Calculated properties

r2SCAN+rVV10 and r2SCAN gives HgZnSe2 (Pmn21) a C44 of 27.7 GPa, a C55 of 28.7 GPa and a C66 of 10.6 GPa.
DFT (r2SCAN) predicts that Ca₈Mg₂Zn (C2/m, monoclinic) has a C11 of 33.3 GPa, a C12 of 12.7 GPa, a C13 of 18.4 GPa, a C22 of 40.4 GPa, a C23 of 13.6 GPa and a C33 of 35.1 GPa.
DFT (r2SCAN) gives TmPdAl (Pnma, orthorhombic) a C44 of 67.5 GPa, a C55 of 21.2 GPa and a C66 of 36.0 GPa.
r2SCAN+rVV10 gives Na₃Ca₃AlSb₄ (P6₃mc, hexagonal) a C11 of 62.0 GPa, a C12 of 23.4 GPa, a C13 of 18.9 GPa, a C33 of 56.2 GPa and a C44 of 15.8 GPa.
DFT (r2SCAN) predicts that TiV₆Mo₂ (C2/m, monoclinic) has a C11 of 252 GPa, a C12 of 97.5 GPa, a C13 of 119 GPa, a C22 of 275 GPa, a C23 of 105 GPa and a C33 of 253 GPa.
r2SCAN+rVV10 predicts that Sn3TeSe6 (P21/m) has a C46 of 6.6 GPa.
DFT (r2SCAN) gives Ag₂CuF₄ (C2/m, monoclinic) a C46 of 0.9 GPa.
DFT (r2SCAN) gives BaTiS₃ (Cc, monoclinic) a C46 of 2.4 GPa.
DFT (r2SCAN) predicts that BaAu3Ga4 (P4/mmm) has a C11 of 117 GPa, a C12 of 35.4 GPa, a C13 of 63.4 GPa, a C33 of 98.0 GPa, a C44 of 26.5 GPa and a C66 of 13.6 GPa.
DFT (r2SCAN) gives ZrPd₉Bi₂ (P4/mmm, tetragonal) a C11 of 201 GPa, a C12 of 128 GPa, a C13 of 127 GPa, a C33 of 184 GPa, a C44 of 42.7 GPa and a C66 of 60.1 GPa.
r2SCAN+rVV10 predicts that Ag₂SnSe₃ (Cmc2₁, orthorhombic) has a C44 of 8.6 GPa, a C55 of 9.7 GPa and a C66 of 9.2 GPa.
DFT (r2SCAN) gives Cu₂NiAl (P4/mmm, tetragonal) a C11 of 205 GPa, a C12 of 172 GPa, a C13 of 136 GPa, a C33 of 224 GPa, a C44 of 93.9 GPa and a C66 of 124 GPa.
DFT (r2SCAN) gives RbIO₂F₂ (Pca2₁, orthorhombic) a C11 of 34.7 GPa, a C12 of 17.5 GPa, a C13 of 9.5 GPa, a C22 of 31.2 GPa, a C23 of 21.3 GPa and a C33 of 34.4 GPa.
DFT (r2SCAN) gives Sr₃Cu₂IrO₉ (P3̄m1, trigonal) a C11 of 258 GPa, a C12 of 104 GPa, a C13 of 94.8 GPa, a C33 of 251 GPa, a C44 of 66.6 GPa and a C14 of 10.8 GPa.
DFT (r2SCAN) gives CoRhAs (P4/nmm, tetragonal) a C11 of 271 GPa, a C12 of 145 GPa, a C13 of 155 GPa, a C33 of 377 GPa, a C44 of 62.1 GPa and a C66 of 91.7 GPa.
DFT (r2SCAN) gives Sc₉In₃N₂ (P3̄m1, trigonal) a C11 of 178 GPa, a C12 of 49.9 GPa, a C13 of 44.4 GPa, a C33 of 182 GPa, a C44 of 47.4 GPa and a C14 of -13.4 GPa.